DFT results

SevenNet-0 (machine-learned potential) predicts that Br substituting for F in a sheet of CuF3 (1 in 24) has a substitution energy of 1.07 eV.

r2SCAN predicts that an I<sub>S</sub> center (6-fold site) in SnNb<sub>6</sub>S<sub>8</sub> (space group P-3) (1 out of 16) has a substitution energy of 3.60 eV.

r2SCAN gives an O<sub>N</sub> center (site 5 of 8) in In<sub>3</sub>Sc<sub>4</sub>YN<sub>8</sub> (space group Pm) (1 out of 16) a substitution energy of -2.33 eV.

HSE06 gives a Mo<sub>W</sub> center in WO<sub>3</sub> (tungsten trioxide) (space group P2<sub>1</sub>2<sub>1</sub>2<sub>1</sub>) (1 out of 8) (remark: doubtful: the cell isn't fully relaxed) a substitution energy of 1.01 eV.

HSE06 gives a Zn<sub>Al</sub> center (5-fold site) in Al<sub>6</sub>CoLa (space group P4/mmm) (1 out of 24) (remark: doubtful: it includes the strain energy of another functional's geometry) a substitution energy of -0.05 eV.

OFR2 gives an Ir<sub>Ge</sub> center in α-cristobalite germanium dioxide (space group P4<sub>1</sub>2<sub>1</sub>2) (1 out of 8) (remark: doubtful: it includes the strain energy of another functional's geometry) a substitution energy of 5.44 eV.

r2SCAN gives an Y<sub>Ba</sub> center in Ruddlesden-Popper barium orthostannate (1 out of 10) (remark: doubtful: a missing or small moment may come from starting with too little spin, or none) a substitution energy of 0.73 eV.

r2SCAN predicts that a Cd<sub>In</sub> center in InAu<sub>2</sub> (space group Cmc2<sub>1</sub>) (1 out of 12) (remark: doubtful) has a substitution energy of 0.10 eV.

TM gives Ag substituting for Ti in TiTaAl4 (space group Cmcm) (1 in 6) (remark: doubtful: it includes the strain energy of another functional's geometry) a substitution energy of 1.84 eV.

SevenNet-l3i5 (machine-learned potential) predicts that Al substituting for Ga (next to 4 N) in Ga2NP (space group R3m) (1 in 16) has a substitution energy of -1.62 eV.

LDA predicts that a Br<sub>N</sub> center in c-zirconium(IV) nitride (1 out of 16) (remark: doubtful: it includes the strain energy of another functional's geometry) has a substitution energy of 6.30 eV.

HSE06 gives a Zn<sub>Ga</sub> center (site 2 of 2) in ordered Ga<sub>0.375</sub>Al<sub>0.625</sub>P (space group Amm2) (1 out of 6) a substitution energy of 1.52 eV.

HSE06 predicts that a Mo<sub>Cr</sub> center (6-fold site) in AgCr<sub>3</sub>O<sub>8</sub> (space group P-1) (1 out of 9) has a substitution energy of 1.07 eV.

PET-MAD-S 1.6 (machine-learned potential) predicts that Cu substituting for Pt (next to 4 Pd and 8 Pt) in MoPt6Pd (space group P4/mmm) (1 in 24) has a substitution energy of 0.05 eV.

PBEsol predicts that Ru substituting for Rh in Rh2CuGe (space group Fm-3m) (1 in 16) (remark: doubtful) has a substitution energy of 0.72 eV.

LDA predicts that an Y<sub>Sc</sub> center (site 2 of 2) in BiSc<sub>2</sub>SbTe<sub>6</sub> (space group P1) (1 out of 6) (remark: doubtful: it includes the strain energy of another functional's geometry) has a substitution energy of -0.39 eV.

HSE06 predicts that a Ga<sub>Si</sub> center in SnBe<sub>2</sub>SiP<sub>4</sub> (space group I-4) (1 out of 5) has a substitution energy of 0.87 eV.

PET-OMat-S (machine-learned potential) gives As substituting for Sb in La2Au4Ga3Sb (space group P-4m2) (1 in 4) a substitution energy of -0.09 eV.

SG4 predicts that a Zn<sub>Ga</sub> center in Ga<sub>2</sub>Sr<sub>3</sub>As<sub>4</sub> (space group C2/m) (1 out of 6) has a substitution energy of 0.19 eV.

r2SCAN gives a Cd<sub>Au</sub> center in Au<sub>2</sub>Y (space group I4/mmm) (1 out of 18) a substitution energy of 0.89 eV.

HSE06 predicts that W substituting for Ti in ZrTiGe (space group I4/mmm) (1 in 10) has a substitution energy of 0.12 eV.

MS-B86bl gives Hf substituting for Nb (12-fold site) in Nb5Se4 (space group I4/m) (1 in 15) (remark: doubtful: it includes the strain energy of another functional's geometry) a substitution energy of -0.16 eV.

PBEsol predicts that Ru substituting for Ta in L12 TaCo3 (space group Pm-3m) (1 in 8) has a substitution energy of 1.95 eV.

optB86b-vdW predicts that a Sn<sub>Ga</sub> center in chalcopyrite copper gallium sulfide (1 out of 8) (remark: doubtful: it includes the strain energy of another functional's geometry) has a substitution energy of 1.69 eV.